[r2SCAN+rVV10, quasi-harmonic to first order] cubic NaBiSe2 in Fd-3m: r2SCAN-calculated average linear thermal expansivity at room temperature = 20.4 ppm/°C, Grüneisen γ (300 K, r²SCAN) = 1.67, isochoric temperature derivative of pressure at room temperature from r2SCAN = 2.54 MPa/K
[r2SCAN, quasi-harmonic to first order] double perovskite Ba2DyReO6: r2SCAN-calculated average linear thermal expansivity at room temperature = 8.4 ppm/°C, r2SCAN average linear TEC in the range 300–1000 K = 9.5 ppm/°C, Grüneisen γ (300 K, r²SCAN) = 1.60, isochoric temperature derivative of pressure at room temperature from r2SCAN = 3.85 MPa/K
[r2SCAN, quasi-harmonic to first order] monoclinic gallium niobate in C2/m: r2SCAN-calculated average linear thermal expansivity at room temperature = 3.9 ppm/°C, r2SCAN average linear TEC in the range 300–1000 K = 5.1 ppm/°C, Grüneisen γ (300 K, r²SCAN) = 0.88, isochoric temperature derivative of pressure at room temperature from r2SCAN = 2.16 MPa/K
[r2SCAN, quasi-harmonic to first order] orthorhombic TaPd2 in Immm: r2SCAN-calculated average linear thermal expansivity at room temperature = 9.33 ppm/°C, r2SCAN average linear TEC in the range 300–1000 K = 9.6 ppm/°C, Grüneisen γ (300 K, r²SCAN) = 2.35, isochoric temperature derivative of pressure at room temperature from r2SCAN = 6.10 MPa/K
[r2SCAN, quasi-harmonic to first order] ZrO2 in P42/nmc: r2SCAN-calculated average linear thermal expansivity at room temperature = 10.6 ppm/°C, r2SCAN average linear TEC in the range 300–1000 K = 11.9 ppm/°C, Grüneisen γ (300 K, r²SCAN) = 2.02, isochoric temperature derivative of pressure at room temperature from r2SCAN = 5.58 MPa/K; vs observed: linear thermal expansion coefficient = 10.5 10⁻⁶/K (tetragonal, 273 to 1273 K)
[r2SCAN, quasi-harmonic to first order] monoclinic gadolinium niobate in C2/c: r2SCAN-calculated average linear thermal expansivity at room temperature = 10.5 ppm/°C, r2SCAN average linear TEC in the range 300–1000 K = 11.6 ppm/°C, Grüneisen γ (300 K, r²SCAN) = 1.70, isochoric temperature derivative of pressure at room temperature from r2SCAN = 4.25 MPa/K
[r2SCAN, quasi-harmonic to first order] orthorhombic ScGeSi in Cmcm: r2SCAN-calculated average linear thermal expansivity at room temperature = 13.5 ppm/°C, r2SCAN average linear TEC in the range 300–1000 K = 14.47 ppm/°C, Grüneisen γ (300 K, r²SCAN) = 1.58, isochoric temperature derivative of pressure at room temperature from r2SCAN = 3.39 MPa/K
[r2SCAN, quasi-harmonic to first order] cubic Fe3Co4Al in Im-3m: r2SCAN-calculated average linear thermal expansivity at room temperature = 8.4 ppm/°C, r2SCAN average linear TEC in the range 300–1000 K = 9.1 ppm/°C, Grüneisen γ (300 K, r²SCAN) = 1.53, isochoric temperature derivative of pressure at room temperature from r2SCAN = 4.94 MPa/K